Task: estimate the r2SCAN meta-GGA result for SrSiF<sub>6</sub> (R-3, #148).
Answer: EFG V<sub>zz</sub> (Si) -0.121 ×10²¹ V/m², quadrupole asymmetry parameter for silicon 0.00, EFG V<sub>zz</sub> (Sr) 0.26 ×10²¹ V/m², quadrupole asymmetry parameter for strontium 0.00, magnitude of the Sr quadrupole coupling constant 1.89 MHz and highest ν<sub>NQR</sub>(Sr) 0.315 MHz

Q: What does r2SCAN+rVV10 give for LiTl<sub>2</sub>U<sub>2</sub>S<sub>6</sub> (C2/m, #12)?
A: The EFG V<sub>zz</sub> (Li) is -0.06 ×10²¹ V/m², the quadrupole asymmetry parameter for lithium is 0.48, the magnitude of the Li quadrupole coupling constant is 0.054 MHz, the highest ν<sub>NQR</sub>(Li) is 0.028 MHz, the EFG V<sub>zz</sub> (Tl) is -7.38 ×10²¹ V/m² and the quadrupole asymmetry parameter for thallium is 0.11.

Task: estimate the r2SCAN meta-GGA result for ordered Ag<sub>3</sub>In<sub>1.5</sub>Al<sub>0.5</sub> (P2<sub>1</sub>/m, #11).
Answer: EFG V<sub>zz</sub> (Al) -0.32 ×10²¹ V/m², quadrupole asymmetry parameter for aluminum 0.03, magnitude of the Al quadrupole coupling constant 1.15 MHz and highest ν<sub>NQR</sub>(Al) 0.344 MHz

Q: What does r2SCAN meta-GGA give for hexagonal ErNi4B (#191)?
A: The EFG V<sub>zz</sub> (B) is -0.61 ×10²¹ V/m², the quadrupole asymmetry parameter for boron is 0.00, the magnitude of the B quadrupole coupling constant is 0.594 MHz and the highest ν<sub>NQR</sub>(B) is 0.297 MHz.

Q: What does r2SCAN meta-GGA give for M-fergusonite LuNbO<sub>4</sub>?
A: The EFG V<sub>zz</sub> (Lu) is 5.45 ×10²¹ V/m², the quadrupole asymmetry parameter for lutetium is 0.49, the magnitude of the Lu quadrupole coupling constant is 460 MHz, the highest ν<sub>NQR</sub>(Lu) is 96.1 MHz, the EFG V<sub>zz</sub> (Nb) is -9.87 ×10²¹ V/m² and the quadrupole asymmetry parameter for niobium is 0.62.

Task: estimate the r2SCAN meta-GGA result for LiScF4 (I41/a).
Answer: EFG V<sub>zz</sub> (Li) 0.145 ×10²¹ V/m², quadrupole asymmetry parameter for lithium 0.00, magnitude of the Li quadrupole coupling constant 0.140 MHz, highest ν<sub>NQR</sub>(Li) 0.070 MHz, EFG V<sub>zz</sub> (Sc) 0.072 ×10²¹ V/m² and quadrupole asymmetry parameter for scandium 0.00

Q: What does r2SCAN+rVV10 give for K<sub>6</sub>ZnBi<sub>5</sub> (Pmmn, #59)?
A: The EFG V<sub>zz</sub> (Zn) is 9.21 ×10²¹ V/m², the quadrupole asymmetry parameter for zinc is 0.62, the magnitude of the Zn quadrupole coupling constant is 27.2 MHz and the highest ν<sub>NQR</sub>(Zn) is 7.65 MHz.

Task: estimate the r2SCAN meta-GGA result for Mg2Au4ZnGe (R-3m).
Answer: EFG V<sub>zz</sub> (Mg) 0.09 ×10²¹ V/m², quadrupole asymmetry parameter for magnesium 0.00, magnitude of the Mg quadrupole coupling constant 0.455 MHz, highest ν<sub>NQR</sub>(Mg) 0.137 MHz, EFG V<sub>zz</sub> (Zn) -0.12 ×10²¹ V/m² and quadrupole asymmetry parameter for zinc 0.00

Task: estimate the r2SCAN meta-GGA result for Ba2Zn3Si (Fmmm).
Answer: EFG V<sub>zz</sub> (Si) -0.53 ×10²¹ V/m² and quadrupole asymmetry parameter for silicon 0.86

Task: estimate the r2SCAN meta-GGA result for TlNiPuS<sub>3</sub> (Cmcm, #63).
Answer: EFG V<sub>zz</sub> (Tl) 1.84 ×10²¹ V/m², quadrupole asymmetry parameter for thallium 0.75, EFG V<sub>zz</sub> (Ni) -10.3 ×10²¹ V/m², quadrupole asymmetry parameter for nickel 0.31, magnitude of the Ni quadrupole coupling constant 40.2 MHz and highest ν<sub>NQR</sub>(Ni) 20.4 MHz

Task: estimate the r2SCAN meta-GGA result for Y<sub>7</sub>Ru<sub>2</sub>Bi<sub>2</sub> (Imm2, #44).
Answer: EFG V<sub>zz</sub> (Ru) -6.53 ×10²¹ V/m², quadrupole asymmetry parameter for ruthenium 0.67, magnitude of the Ru quadrupole coupling constant 72.7 MHz and highest ν<sub>NQR</sub>(Ru) 20.3 MHz

Task: estimate the r2SCAN+rVV10 result for Ac<sub>4</sub>AlTe<sub>3</sub> (Pm-3m, #221).
Answer: EFG V<sub>zz</sub> (Al) 0.00 ×10²¹ V/m², EFG V<sub>zz</sub> (Te) 5.80 ×10²¹ V/m² and quadrupole asymmetry parameter for tellurium 0.00